MnTa2NbO8 in No. 44 | PET-OMat-S (machine-learned potential) (remark: not the ground state) | volume of the conventional unit cell (24 atoms): 293.5 Å³ | volume per atom: 12.23 Å³
NdAc7O8Te4 in No. 11 | r2SCAN | cell volume: 973.2 Å³ | number of formula units Z: 2
KHg2PSe4 in No. 23 | PBEsol | unit-cell volume (Z = 2): 431.6 Å³
Ni5Ge in No. 12 | r2SCAN | unit cell volume: 130.4 Å³ | number of atoms in the cell: 12
Al3PAs2 in No. 44 | MACE-MPA-0+D3(BJ) (machine-learned potential) | unit-cell volume (12 atoms): 262.0 Å³ | volume per atom: 21.83 Å³
high quartz (silicon(IV) oxide) | PBEsol | cell volume (9 atoms): 124.6 Å³
alpha-quartz germanium(IV) oxide in No. 152 | SevenNet-0 (machine-learned potential) | unit cell volume: 128.9 Å³ | number of formula units Z: 3
ScClI2 in No. 8 | HSE06+D3(BJ) | unit-cell volume (8 atoms): 312.4 Å³
rock-salt zinc monosulfide | PBE | unit-cell volume: 132.9 Å³ | number of formula units Z: 4
ordered Cd0.25Hg0.25Zn0.5S in No. 6 | LDA | volume of the unit cell (8 atoms): 171.8 Å³ | volume per atom: 21.47 Å³
Pb2SSe in No. 166 | PET-OMAD-S (machine-learned potential) | volume of the unit cell (hexagonal axes): 324.6 Å³ | number of formula units Z: 3 | volume per atom: 27.05 Å³
LiBa2Pd in No. 160 | r2SCAN+rVV10 | unit cell volume (hexagonal axes): 444.6 Å³ | number of atoms in the cell: 12
defect chalcopyrite HgAl2Te4 | LDA | volume of the unit cell: 426.7 Å³ | number of atoms in the cell: 14 | volume per atom: 30.48 Å³
Hf2ZrTiN4 in No. 47 | PET-OMat-S (machine-learned potential) | unit-cell volume: 90.55 Å³ | number of formula units Z: 1 | volume per atom: 11.32 Å³
MgAg2SiSe4 in No. 121 | CAM-B3LYP | conventional cell volume: 409.1 Å³ | number of formula units Z: 2
RhPt6Ge in Fm-3m | r2SCAN | unit cell volume (32 atoms): 481.3 Å³ | volume per atom: 15.04 Å³
MoRhPt in I4mm | r2SCAN | unit cell volume (6 atoms): 88.38 Å³
AgIn5Se8 in No. 111 | PBE | unit-cell volume (14 atoms): 421.4 Å³
AuSb in No. 63 | PET-MAD-S 1.6 (machine-learned potential) | volume of the unit cell (Z = 4): 201.2 Å³
hafnium tin carbide MAX phase in No. 194 | MS2 | volume of the unit cell: 136.9 Å³ | number of formula units Z: 2
Fe2AlVO6 in No. 146 | HSE06 | unit-cell volume (hexagonal axes): 290.7 Å³ | number of atoms in the cell: 30
cubic germanium(II) telluride in No. 225 | PBE | cell volume V (Z = 4): 217.4 Å³ | volume per atom: 27.18 Å³
K2CaNiF6 in Fm-3m | r2SCAN+U | cell volume V (Z = 4): 594.0 Å³
spinel magnesium manganese(III) oxide in No. 141 | r2SCAN+U | unit cell volume: 306.0 Å³ | number of atoms in the cell: 28 | volume per atom: 10.93 Å³